DFT results

Q: What does PET-OMat-S+D3(BJ) (machine-learned potential) give for K2CeAg2S4 [C2/m]?
A: The conventional cell volume (18 atoms) is 426.2 Å³.

Q: What does HISS give for Ga$_5$CoY [P4/mmm]?
A: The conventional cell volume is 116.6 Å³ and the number of formula units Z is 1.